Simulation summary

DFT-r2SCAN gives BiLaPd$_2$ (P6$_3$/mmc, hexagonal) an energy above hull (E$_{hull}$) of 85 meV per atom, an E$_{coh}$ of 4.40 eV atom⁻¹, a Fermi-level density of states of 0.44 per eV per atom, an unenhanced Sommerfeld coefficient γ of 4.16 mJ/(mol K²), a mass density of 10.13 g/cm^3 and a formation energy with SOC of -0.770 eV atom⁻¹.
DFT-r2SCAN gives Ag2Zn4Al (R-3m) an energy above hull (E$_{hull}$) of 117 meV per atom, an E$_{coh}$ of 2.10 eV atom⁻¹, a Fermi-level density of states of 0.32 per eV per atom, an unenhanced Sommerfeld coefficient γ of 5.25 mJ/(mol K²) and a mass density of 7.55 g/cm^3.
DFT-r2SCAN predicts that Hf$_3$Rh$_3$Ti$_2$ (Immm, orthorhombic) has an energy above hull (E$_{hull}$) of 28 meV per atom, an E$_{coh}$ of 6.30 eV atom⁻¹, a Fermi-level density of states of 0.54 per eV per atom, an unenhanced Sommerfeld coefficient γ of 10.24 mJ/(mol K²), a mass density of 11.37 g/cm^3 and a formation energy with SOC of -0.705 eV atom⁻¹.
DFT-r2SCAN predicts that In$_3$PdSr (Pnma, orthorhombic) has an energy above hull (E$_{hull}$) of 27 meV per atom, an E$_{coh}$ of 3.21 eV atom⁻¹, a Fermi-level density of states of 0.37 per eV per atom, an unenhanced Sommerfeld coefficient γ of 4.40 mJ/(mol K²) and a mass density of 7.15 g/cm^3.